Simulation summary

When orthorhombic V₁₂AuGa₃ (Pmmm) is calculated with r2SCAN meta-GGA, the elastic constant (C44) is 65.5 GPa, the elastic constant (C55) is 66.4 GPa and the elastic constant (C66) is 61.5 GPa.
We ran r2SCAN meta-GGA on rhombohedral TiAgB (R-3m) and found that its interband ε2 (0.5 eV) is 48, its interband ε2 (0.75 eV) is 61, its interband ε2 (1 eV) is 52, its interband ε2 (1.25 eV) is 55, its interband ε2 (1.5 eV) is 34 and its interband ε2 (2 eV) is 13.
When hexagonal CoNi (P-6m2) is calculated with r2SCAN meta-GGA, the plasma frequency is 7.17 eV, the rms Fermi velocity is 4.75 ×10⁵ m/s, the resistivity times mean free path is 5.79 ×10⁻¹⁶ Ω m², the lowest plasma frequency is 6.81 eV, the highest plasma frequency is 7.35 eV and the resistivity times mean free path along best axis is 5.41 ×10⁻¹⁶ Ω m².
When monoclinic PbMoP₂O₈ (C2/c) is calculated with r2SCAN+U, the largest spin moment within a sphere is 1.06 μB and the best other order less best altermagnet is -182 meV per magnetic atom.
We ran optB88-vdW on monoclinic InAl₃N₃Sb (Pm) and found that its density of states within about 0.2 eV of the Fermi level is 0.202 states/eV per atom.
When trigonal YCu₃S₃ (P-31m) (T = 300 K) is calculated with r2SCAN meta-GGA, the frequency below which heat is carried in 100 nm grains (50%) is 46 cm-1 and the frequency below which heat is carried in 100 nm grains (90%) is 101 cm-1.
We ran r2SCAN meta-GGA on orthorhombic LiHSeO₃ (P2₁2₁2₁) and found that its shear modulus is 13.3 GPa, its Young's modulus is 33.6 GPa, its Poisson ratio is 0.26, its density is 3.03 g/cm³, its hydrostatic bulk modulus is 22.8 GPa and its universal anisotropy index is 0.73.
When trigonal BaYOsO₆ (P312) is calculated with r2SCAN meta-GGA, the magnetisation is 0.078 T.
When Np3CmO8 (P-1) is calculated with r2SCAN+U, the other spins edge below the valence band top is 1.73 eV and the other spins edge above the conduction band bottom is 1.11 eV.
When monoclinic K₂SnSeTe (P2₁/m) is calculated with DFT (PBEsol), the electron effective mass is 0.33 m_e.
We ran r2SCAN meta-GGA on orthorhombic AgCu₄F₇ (Imm2) and found that its energy above hull is 120 meV/atom, its cohesive energy is 3.53 eV/atom and its density is 5.49 g/cm³.
We ran r2SCAN+rVV10 on monoclinic NaOH(11-1) surface (P2₁/m) (terminated by O over NaH, from the bulk band edges) and found that its surface electron affinity is -0.13 eV.
When triclinic V₆F₁₃ (P-1) is calculated with r2SCAN+U, the other spins edge below the valence band top is 0.24 eV and the other spins edge above the conduction band bottom is 2.85 eV.
We ran r2SCAN meta-GGA on orthorhombic Ca₂Rh₅B₄ (Fmmm) and found that its compliances at 0 K (S11) is 3.40 1/TPa, its compliances at 0 K (S22) is 5.01 1/TPa, its compliances at 0 K (S33) is 3.38 1/TPa, its compliances at 0 K (S12) is -0.93 1/TPa, its compliances at 0 K (S13) is -0.53 1/TPa and its compliances at 0 K (S23) is -1.40 1/TPa.
We ran r2SCAN+rVV10 with HSE06 band edges on a monoclinic Ba₂TiO₄(10-1)/cubic GaSb(110) stack and found that its valence offset (film less substrate) is -3.55 eV and its conduction offset (film less substrate) is 1.60 eV.
When trigonal SrGeSeO₆ (P-31c) is calculated with r2SCAN shifted to the HSE06 gap, the refractive index at 589 nm (across c) is 1.84 and the refractive index at 589 nm (along c) is 1.80.
We ran r2SCAN meta-GGA on tetragonal NbRh₄Al₅ (P4/mmm) and found that its calculated band gap is 0.00 eV.
We ran G0W0@r2SCAN on cubic Cs₂AuI (Fm-3m) (gap: G0W0, wavelength: 589, thickness: 500) and found that its calculated band gap by G0W0 to which the spectrum is moved is 4.92 eV.
When trigonal RaCoIO₆ (P312) is calculated with HSE06 hybrid DFT, the calculated band gap is 3.96 eV.
When Ca3YAs3 (P213) (at 300 K) is calculated with r2SCAN meta-GGA, the frequency below which heat is carried in 100 nm grains (50%) is 60 cm-1 and the frequency below which heat is carried in 100 nm grains (90%) is 174 cm-1.
When orthorhombic Sr₅C₂Te (Cmmm) is calculated with r2SCAN meta-GGA, the largest atomic moment is 0.34 μB, the magnetisation is 0.00 T, the size of the spin polarisation at Fermi level is 0.00 % and the lead of parallel spins over the best other order is -4 meV per magnetic atom.
When monoclinic AgInZrSe₃ (P2₁/m) is calculated with r2SCAN+rVV10, the mean Bader charge (Ag) is 0.17 e, the mean Bader charge (In) is 0.69 e, the mean Bader charge (Zr) is 2.00 e and the mean Bader charge (Se) is -0.95 e.
When rhombohedral Hf₂AuAl₃ (R-3m) is calculated with r2SCAN meta-GGA, the magnetisation is 0.074 T and the spin polarisation at Fermi level is 2 %.
We ran r2SCAN with HSE06 band edges on Sm on Sr's site in SrSnO3 (Imma) (in the growth that favours it most) (remark: further charges may be stable; The perfect crystal gains by a distortion that a defect or a carrier set off in another calculation, so it is probably unstable at 0 K, and these numbers are for the undistorted form) and found that its formation energy with Fermi level at valence band top (charge +1) is -2.69 eV and its formation energy with Fermi level at valence band top (charge 0) is 0.77 eV.